DFT results

1. C₁₂H₁₉N₃O₄ [Pc]: r²SCAN+rVV10 shifted to the HSE06 gap refractive index at long wavelengths 1.79, electronic permittivity 3.20, refractive index at 589 nm 1.95, birefringence at long wavelengths 0.356, birefringence at 589 nm 0.557, Abbe number 3.6
2. Li4 O6 Sc1 U1 [C2]: r²SCAN+U shifted to the HSE06 gap refractive index at long wavelengths 1.92, electronic permittivity 3.69, refractive index at 589 nm 1.96, birefringence at long wavelengths 0.108, birefringence at 589 nm 0.117, Abbe number 37
3. Ca1 In1 P1 [P3m1]: r²SCAN+rVV10 shifted to the HSE06 gap refractive index at long wavelengths 3.29, electronic permittivity 10.8, refractive index at 589 nm 4.37, birefringence at long wavelengths 0.015, birefringence at 589 nm 0.176, onset of direct absorption at 1 per μm 1.85 eV
4. Cs3 F6 Ti1 [Immm]: r²SCAN+U shifted to the HSE06 gap refractive index at long wavelengths 1.51, electronic permittivity 2.27, refractive index at 589 nm 1.52, birefringence at long wavelengths 0.004, birefringence at 589 nm 0.004, Abbe number 71
5. Ag3CrO4Cl [P4/nmm]: r²SCAN shifted to the HSE06 gap refractive index at long wavelengths 2.35, electronic permittivity 5.50, refractive index at 589 nm 2.58, birefringence at long wavelengths 0.007, birefringence at 589 nm 0.048, onset of direct absorption at 1 per μm 2.81 eV
6. Ge1 K1 Na1 O3 [Pna2₁]: r²SCAN shifted to the HSE06 gap refractive index at long wavelengths 1.64, electronic permittivity 2.67, refractive index at 589 nm 1.65, birefringence at long wavelengths 0.045, birefringence at 589 nm 0.047, Abbe number 47
7. NaPmBr4 [P2/m]: r²SCAN+rVV10 shifted to the HSE06 gap refractive index at long wavelengths 1.83, electronic permittivity 3.34, refractive index at 589 nm 1.87, birefringence at long wavelengths 0.070, birefringence at 589 nm 0.080, Abbe number 27
8. Au1 Cu1 F6 Zn1 [C2/c]: r²SCAN shifted to the HSE06 gap refractive index at long wavelengths 1.74, electronic permittivity 3.03, refractive index at 589 nm 1.83, birefringence at long wavelengths 0.186, birefringence at 589 nm 0.246, Abbe number 7.2
9. FeOCl [Pmmn]: r²SCAN+U+rVV10 shifted to the HSE06 gap refractive index at long wavelengths 2.11, electronic permittivity 4.46, refractive index at 589 nm 2.23, birefringence at long wavelengths 0.112, birefringence at 589 nm 0.143, Abbe number 11
10. Cr3 In1 S5 [C2/m]: r²SCAN shifted to the HSE06 gap refractive index at long wavelengths 3.10, electronic permittivity 9.62, refractive index at 589 nm 3.78, birefringence at long wavelengths 0.184, birefringence at 589 nm 0.364, onset of direct absorption at 1 per μm 1.96 eV
11. Al1 Cl6 In2 Na1 [P3̄m1]: r²SCAN+rVV10 shifted to the HSE06 gap refractive index at long wavelengths 1.89, electronic permittivity 3.58, refractive index at 589 nm 1.95, birefringence at long wavelengths 0.051, birefringence at 589 nm 0.063, Abbe number 21
12. C₆H₄N₈O₃ [C2/c]: r²SCAN+rVV10 shifted to the HSE06 gap refractive index at long wavelengths 1.81, electronic permittivity 3.28, refractive index at 589 nm 1.87, birefringence at long wavelengths 0.525, birefringence at 589 nm 0.598, Abbe number 17